r²SCAN+rVV10 run on hexagonal Fe3GeTe2 (space group P63/mmc) finished: exfoliation energy = 26.6 meV/Å²
r2SCAN run on tetragonal TiV4Cr (space group P4/mmm) finished: net moment = 0.06 μB/atom
r²SCAN + SOC run on cubic SrMgNiH4 (space group P213), n-type carriers finished: Seebeck coefficient at 300 K (doping 1e+18 per cm³) = -711 μV/K, Seebeck coefficient at 300 K (doping 1e+19 per cm³) = -512 μV/K, Seebeck coefficient at 300 K (doping 1e+20 per cm³) = -315 μV/K, Seebeck coefficient at 300 K (doping 1e+21 per cm³) = -129 μV/K
HSE06 run on monoclinic Sr(XeF2)3(PF6)2 (space group C2/m), (100) facet, outermost layer 2 F (out of 3 F), subsurface 2 Xe and F, from the bulk band edges finished: surface ionization energy = 9.91 eV
HSE06 run on tetragonal PbTe3 (space group P4/mmm) finished: energy of formation = -0.14 eV/atom
r²SCAN+rVV10 run on monoclinic La3Te2S (space group C2/m) finished: unscreened plasma energy of free electrons = 2.71 eV, least unscreened plasma energy over polarisations = 1.58 eV, lowest plasmon = 10.94 eV, sunlight absorbed by an opaque piece = 52 %, daylight through a 10 nm film = 72 %, width of hyperbolic range = 0.04 eV
r2SCAN run on trigonal TiOs3Be8 (space group P3m1) finished: mean interband ε2 from 800 to 2500 nm = 36
r2SCAN run on orthorhombic CoNi2Zn (space group Cmmm) finished: absorption of a small sphere in water (400 to 700 nm) = 17 μm²/μm³, absorption of a small sphere in water (700 to 1350 nm) = 4.1 μm²/μm³
r2SCAN run on hexagonal BaAgBi (space group P-6m2), neutral vacant bismuth site (Va_Bi), 24-atom supercell finished: mean outward shift of the defect site's first shell of neighbours = -0.189 Å, largest shift of a host atom = 0.189 Å
r2SCAN run on Sc4W2In3C3 (space group C2/c) finished: elastic constant (C11) = 252 GPa, elastic constant (C12) = 64.5 GPa, elastic constant (C13) = 70.4 GPa, elastic constant (C22) = 246 GPa, elastic constant (C23) = 71.7 GPa, elastic constant (C33) = 224 GPa
r2SCAN run on orthorhombic Au6ZnAl2 (space group Fmmm) finished: nearest neighbours (Au–Al) = 2.68 Å, nearest neighbours (Au–Zn) = 2.70 Å
r2SCAN run on monoclinic WNi2Ir2 (space group C2/m) finished: electrons per atom (filled shells, W 5d) = 4.9, band centre from the Fermi level (filled shells, W 5d) = -3.56 eV, electrons per atom (filled shells, Ni 3d) = 8.8, band centre from the Fermi level (filled shells, Ni 3d) = -2.05 eV, electrons per atom (filled shells, Ir 5d) = 7.9, band centre from the Fermi level (filled shells, Ir 5d) = -3.77 eV
PBEsol run on hexagonal close-packed Lu, ε = +1.5% along [11-20], all other strain components zero finished: density of states within about 0.2 eV of the Fermi level = 1.644 states/eV per atom, mean Fermi velocity = 3.049 10⁵ m/s, energy relative to the unstrained cell = 1.820 meV/atom, uniaxial stress, positive in tension = 1.426 GPa
r2SCAN run on AlN, zinc–carbon complex (Zn_Al–C_N) finished: lowest energy found relative to the nearest pair (charge -2, 3.08 Å apart) = -0.18 eV, lowest energy found relative to the nearest pair (charge -2, 3.64 Å apart) = -0.27 eV, lowest energy found relative to the nearest pair (charge -2, 4.37 Å apart) = -0.27 eV
r2SCAN run on tetragonal Ba2ZrGeO6 (space group P4/mmm) finished: volume = 13.5 Å³/atom
r2SCAN run on trigonal HfTa2Cr8Al (space group P3m1), neutral vacant tantalum site (Va_Ta) (next to 3 Al, 12 Cr and 1 Ta), 36-atom supercell finished: density of states within about 0.4 eV of the Fermi level = 0.851 states/eV per atom